AuCu3-type uranium trialuminide by r2SCAN0 -> volume of the unit cell 78.84 Å³, number of atoms in the cell 4
Ag1 Cs1 Hf1 Se3 (P21/m) by r2SCAN+rVV10 -> cell volume V 335.9 Å³, number of formula units Z 2, volume per atom 27.99 Å³